Q: What does HSE give for MnSiO4 in I41md?
A: The E_f is -2.17 eV per atom.

Task: estimate the r²SCAN result for Mg2Ga in Cmcm.
Answer: E_f -0.08 eV per atom
Experimentally, Mg2Ga (P-62c) has a formation enthalpy of -27.2 kJ/mol (derived from measured fusion and liquid mixing enthalpies, fusion and mixing calorimetry).

Task: estimate the r²SCAN result for AuNb3 in P4/mmm, no. 123.
Answer: E_f -0.09 eV per atom

Task: estimate the r²SCAN result for pyrite-type ZnSe2.
Answer: E_f -0.43 eV per atom

Task: estimate the DFT-LDA result for GaIn2SbN4 in Amm2, no. 38 (remark: doubtful: it includes the strain energy of another functional's geometry).
Answer: E_f -0.01 eV per atom

Task: estimate the r2SCAN+U+rVV10 result for MnCdAg2Br6 in R3, no. 146.
Answer: E_f -0.82 eV per atom

Q: What does HSE06+D3(BJ) give for Sr3Bi2O4Te2 in R-3m?
A: The E_f is -1.73 eV per atom.

Q: What does r²SCAN give for InAuAgCu in F-43m, no. 216?
A: The E_f is -0.04 eV per atom.

Q: What does r2SCAN+rVV10 give for RuLa2 in C2/m, no. 12?
A: The E_f is -0.24 eV per atom.

Q: What does r²SCAN give for Rb2(O2)F6 in P1?
A: The E_f is -1.23 eV per atom.

Task: estimate the SevenNet-l3i5 (machine-learned potential) result for VNiP2 in P63/mmc, no. 194.
Answer: E_f -0.58 eV per atom

Q: What does r²SCAN give for AlCuFe2 in F-43m, no. 216?
A: The E_f is -0.11 eV per atom.